Calculated properties

PET-OMat-S (machine-learned potential) run on ordered TiSi0.5Ge0.5 (space group No. 47) finished: unit-cell volume (4 atoms) = 61.85 Å³, volume per atom = 15.46 Å³